Computed values

Calculations on GaGe2Te (R3m, No. 160) (temperature: 300, doping: 20) with r2SCAN yield a p-type conductivity mass at room temperature and a doping level of 10²⁰ cm⁻³ of 0.34 m₀, a p-type N_v*K* at room temperature and a carrier density of 10²⁰ cm⁻³ of 1.3 and a peak thermoelectric power factor (PF) for holes along the most favourable axis at room temperature with a constant relaxation time of 10 fs of 8.6 μW/(cm K²).